Calculated properties

Nb$_{5}$Mo$_{3}$C$_{4}$ (Cm) by DFT-PBEsol → polycrystalline longitudinal elastic wave velocity v$_{l}$ 7.175 km/s, transverse sound velocity v$_{t}$ of the polycrystalline aggregate 4.044 km/s, θ$_{D}$ from elastic constants 566.7 K
Ta$_{2}$VFe (Fm-3m) by MACE-MPA-0 (machine-learned potential) → polycrystalline longitudinal elastic wave velocity v$_{l}$ 4.932 km/s, transverse sound velocity v$_{t}$ of the polycrystalline aggregate 2.307 km/s, θ$_{D}$ from elastic constants 313.0 K
Pd$_{2}$NiF$_{8}$ (C2/m) by DFT-PBEsol (remark: not the ground state) → polycrystalline longitudinal elastic wave velocity v$_{l}$ 4.438 km/s, transverse sound velocity v$_{t}$ of the polycrystalline aggregate 2.268 km/s, θ$_{D}$ from elastic constants 329.8 K
TiTa$_{5}$NiPt (Pmm2) by DFT-HSE06 → polycrystalline longitudinal elastic wave velocity v$_{l}$ 4.946 km/s, transverse sound velocity v$_{t}$ of the polycrystalline aggregate 2.735 km/s, θ$_{D}$ from elastic constants 356.6 K
Mg$_{2}$Ni (Fm-3m) by CHGNet 0.3.0 (machine-learned potential) → polycrystalline longitudinal elastic wave velocity v$_{l}$ 4.783 km/s, transverse sound velocity v$_{t}$ of the polycrystalline aggregate 2.295 km/s, θ$_{D}$ from elastic constants 286.9 K [measured: Mg2Ni (P6222): Debye temperature = 420 K (Ni-site Debye temperature only, from gamma-ray scattering, nuclear resonant photon scattering)]
Sc$_{6}$CuAuIn$_{4}$ (I4/mmm) by DFT-PBEsol → polycrystalline longitudinal elastic wave velocity v$_{l}$ 4.484 km/s, transverse sound velocity v$_{t}$ of the polycrystalline aggregate 2.410 km/s, θ$_{D}$ from elastic constants 293.3 K
Cs$_{3}$RbPb$_{4}$Br$_{12}$ (Pm) by DFT-PBEsol → polycrystalline longitudinal elastic wave velocity v$_{l}$ 2.186 km/s, transverse sound velocity v$_{t}$ of the polycrystalline aggregate 1.175 km/s, θ$_{D}$ from elastic constants 118.1 K